Simulation summary

At the DFT (PBEsol) level, BaSrMg2 (#123) shows a unit cell volume of 148.5 Å³, a number of formula units Z of 1 and a volume per atom of 37.14 Å³.
At the DFT (PBEsol) level, B2Al2P3As (Amm2) shows a conventional cell volume (Z = 2) of 260.2 Å³.
At the r²SCAN+U level, Ba2FeCmO6 (#225) shows a volume of the conventional unit cell of 576.0 Å³ and a number of atoms in the cell of 40.
According to DFT (r2SCAN), HfTa2Ru (Immm) has a volume of the conventional unit cell (Z = 2) of 140.0 Å³.
According to DFT (PBE), Hf5C5O2 (#12) has a unit cell volume (24 atoms) of 293.9 Å³.
At the r²SCAN+rVV10 level, C10H14O4Pt (#2) shows a cell volume of 261.1 Å³, a number of atoms in the cell of 29 and a volume per atom of 9.002 Å³.
At the r²SCAN+rVV10 level, CaAuBi (#194) shows a unit cell volume (6 atoms) of 160.3 Å³.
At the r²SCAN+U level, RbK2CeI6 (#146) shows a volume of the unit cell (hexagonal axes, 30 atoms) of 1536 Å³.
At the MACE-MPA-0 (machine-learned potential) level, Li2TaNbO6 (C2/c) shows a volume of the conventional unit cell of 505.9 Å³ and a number of formula units Z of 4.
According to DFT (PBEsol), NaLiTa2S4 (#164) has a unit-cell volume of 131.0 Å³ and a number of formula units Z of 1.
At the DFT (r2SCAN) level, LuCoGe (#62) shows a unit-cell volume (Z = 4) of 200.0 Å³.
At the r²SCAN+U level, orthorhombic CaMnO3 shows a volume of the conventional unit cell (Z = 4) of 206.0 Å³ and a volume per atom of 10.30 Å³.